Calculated properties

At the r²SCAN with HSE06 band edges level, Ta on Bi's site in BiTaO4 in Pnna shows a number of unpaired spins in charge state +2 of 0.00, a number of unpaired spins in charge state 0 of 0.00, a number of unpaired spins in charge state -1 of 1 and a number of unpaired spins in charge state -2 of 0.00.

According to r²SCAN+rVV10 with HSE06 band edges, the Zr_{Sc} defect in monoclinic P₃ScSr₃ in P2₁/c, no. 14 has a number of unpaired spins in charge state +1 of 0.00 and a number of unpaired spins in charge state 0 of 1.